LAK gives full-Heusler Fe2MnSi a conventional cell volume of 209.3 Å³, a number of formula units Z of 4 and a volume per atom of 13.08 Å³.